Computed values

PET-OMat-S (machine-learned potential) run on Li5AlN2Te in P4/mmm finished: conventional cell volume (9 atoms) = 139.5 Å³